Calculated properties

formula  symmetry  system  theory  result  measured
CuBC4N4  P-43m  -  r2SCAN+rVV10  total (electronic + ionic) dielectric constant 3.3  -
AlGaO3  R3c  +3.6% (0001) biaxial strain, out-of-plane dimension fixed  LDA  total (electronic + ionic) dielectric constant 14.6  -
TiAsCl  P3m1  atomically thin sheet, 2 ML  PBE+D3(BJ)  cleavage energy 0.45 J/m^2  -
AuMo2S4Cl  Pmm2  -  r2SCAN+rVV10  elastic shear modulus 21 GPa; Young's modulus E 54 GPa  -
U2Os2C  P4/mmm  ISPIN = 1  r2SCAN  theoretical density 17.41 g/cm³; atomization energy per atom 7.03 eV atom⁻¹; DOS at the Fermi level 1.588 per eV per atom  -
NaPbP  R3m  -  r2SCAN  calculated minimum direct band gap 0.95 eV  -
KNaMn2O4  Pmmn  double counting: following, kelvin: 600  PBEsol+DMFT at 600 K  percentage of magnetic-ion-derived states at the poorer edge of the DMFT gap Eg, reported as 0 if Eg is zero or set by a wide band 57 %  -
RbNbS2  P6_3/mmc  -  r2SCAN  volume 21.2 Å^3/atom  -
TiWO2(PO4)2  P1  -  r2SCAN  r2SCAN electronic dielectric constant 4.12  -
Li2PbZn3Cl12  P-31m  -  G0W0@r2SCAN  calculated G₀W₀ quasiparticle band gap 3.78 eV  -
Hg2Zn2S3Se  P3m1  -  r2SCAN  shear modulus (VRH average) 21.38 GPa; Young's modulus (Voigt–Reuss–Hill average) 57.47 GPa; single-crystal elastic constant C11 83.95 GPa; single-crystal elastic constant C12 45.58 GPa; single-crystal elastic constant C13 43.85 GPa  -
Tl2YSbS4  R-3m  -  HSE06  calculated Eg 0.99 eV  -
Sc2TiN3  P-3m1  -  r2SCAN  ratio of the two largest principal plasma energies (smaller/larger) 1; avg. imaginary dielectric constant from band-to-band transitions (800–2500 nm) 10.8; mean absorption cross section per unit volume of a small sphere in water at wavelengths from 700 to 1350 nm 19.4 μm² per μm³; mean absorption cross section per unit volume of a small sphere in water at wavelengths from 400 to 700 nm 14.0 μm² per μm³  -
Ba3CaMoO7  P21  -  r2SCAN  magnetization M 0.00 μB/atom  -
CrTi(BO3)2  R-3  -  r2SCAN+U  theoretical density 3.98 g/cm³  -
AuIn2  Fm-3m  at a pressure of 8 GPa  PBEsol  lattice constant a 6.346 Å; theoretical density 11.09 g/cm³; avg. NN distance rNN 2.748 Å; shortest In–neighbor distance in the first coordination shell 2.748 Å; longest center-to-vertex distance in the In coordination polyhedron 2.748 Å; volumetric change -8.383 %  AuIn2 (Fm-3m) at ambient pressure: density 10.3 g/cm³; AuIn2 (fluorite, Fm-3m) at ambient pressure: a = 6.502 Å
KI7O18  P3  -  r2SCAN+rVV10  theoretical density 5.02 g/cm³; signed distance to the hull of all other phases (positive above) 44 meV/atom; atomization energy per atom 2.80 eV atom⁻¹  -
AgCuRu  P3m1  -  r2SCAN  compression modulus 179 GPa  -
EuBiThO5  P4/nmm  -  r2SCAN+rVV10  volume 15.4 Å^3/atom  -
MgH2F4  P2_1/c  -  rev-vdW-DF2  magnetization M 0.00 μB/atom  -
Cs6O2IBr  P-6m2  -  r2SCAN+rVV10  theoretical density 4.59 g/cm³; signed distance to the hull of all other phases (positive above) 3 meV/atom; atomization energy per atom 2.87 eV atom⁻¹  -
Sc4SeN3  Pm-3m  -  PBE  calculated Eg 0.00 eV  -
AcTe2S  Cmcm  -  optB86b-vdW  layer exfoliation energy 26.3 meV Å⁻²  -
TiAlN2  P4/nmm  -  MACE-MPA-0 (machine-learned potential)  ΔHf -1.42 eV atom⁻¹  -